Task: estimate the r2SCAN result for naumannite (silver(I) selenide).
Answer: interband ε2 (0.5 eV) 4.2, interband ε2 (0.75 eV) 3.7, interband ε2 (1 eV) 3.5, interband ε2 (1.25 eV) 3.6, interband ε2 (1.5 eV) 3.8 and interband ε2 (2 eV) 6.5

Q: What does r2SCAN give for intermetallic BaAgSn2 (space group #63)?
A: The interband ε2 (0.5 eV) is 30, the interband ε2 (0.75 eV) is 20, the interband ε2 (1 eV) is 19, the interband ε2 (1.25 eV) is 13, the interband ε2 (1.5 eV) is 12 and the interband ε2 (2 eV) is 14.

Task: estimate the r2SCAN result for YMg2Cu4 (space group I4/mmm).
Answer: interband ε2 (3 eV) 11 and interband ε2 (5 eV) 4.4

Task: estimate the r2SCAN result for niobium vanadium boride (Nb2VB2) (space group #127).
Answer: interband ε2 (0.5 eV) 45, interband ε2 (0.75 eV) 44, interband ε2 (1 eV) 42, interband ε2 (1.25 eV) 33, interband ε2 (1.5 eV) 28 and interband ε2 (2 eV) 25

Q: What does r²SCAN+rVV10 give for cesium silver lead bromide (Cs3Ag2PbBr9) (space group #164)?
A: The interband ε2 (0.5 eV) is 12, the interband ε2 (0.75 eV) is 7.0, the interband ε2 (1 eV) is 4.5, the interband ε2 (1.25 eV) is 2.9, the interband ε2 (1.5 eV) is 1.9 and the interband ε2 (2 eV) is 1.0.

Q: What does r2SCAN give for scandium platinum germanide (ScPt7Ge2) (space group #139)?
A: The interband ε2 (3 eV) is 17 and the interband ε2 (5 eV) is 9.0.

Q: What does r2SCAN give for intermetallic Ti2Mo6Al (space group #12)?
A: The interband ε2 (0.5 eV) is 117, the interband ε2 (0.75 eV) is 93, the interband ε2 (1 eV) is 67, the interband ε2 (1.25 eV) is 52, the interband ε2 (1.5 eV) is 38 and the interband ε2 (2 eV) is 32.

Task: estimate the r2SCAN result for rhodium boride (Rh3B) (space group #63).
Answer: interband ε2 (3 eV) 14 and interband ε2 (5 eV) 7.5